Computed values

Within r2SCAN+rVV10, Sr₄Bi₁₁ (space group P-1) is found to have a density of states at the Fermi level of 0.47 per eV per atom. HfTiC (space group C2/m) was studied in r2SCAN meta-GGA, where its density of states at the Fermi level equals 0.56 per eV per atom. Within r2SCAN meta-GGA, CaRh2Al10 (space group Cmcm) is found to have a density of states at the Fermi level of 0.16 per eV per atom. Ag2Hg2I3 (space group C2/m) was studied in r2SCAN+rVV10, where its density of states at the Fermi level equals 0.12 per eV per atom.